Computed values

[r²SCAN+rVV10] GeSi2Se6 (space group C2/c): calculated band-gap energy = 2.12 eV
[hybrid DFT (HSE06)] barium tungsten oxide (Ba2W3O10) (space group C2/m): calculated band-gap energy = 0.94 eV
[hybrid DFT (HSE06)] C8H8Br2N2O3 (space group Cc): calculated band-gap energy = 3.87 eV
[hybrid DFT (HSE06)] ordered Cs0.25K0.5Li0.25Ge0.5Si0.5 (space group Pnma): calculated band-gap energy = 1.95 eV